We ran r2SCAN+rVV10 on In18.9Zn13.5Sn8.6O59 glass (remark: a learned potential made the glass) and found that its density is 6.506 g/cm3, its Young's modulus (Y) is 110.442 GPa, its average cation coordination number is 5.213, its average distance between bonded atoms is 2.092 Å and its energy of formation ΔEf is -1.718 eV/atom.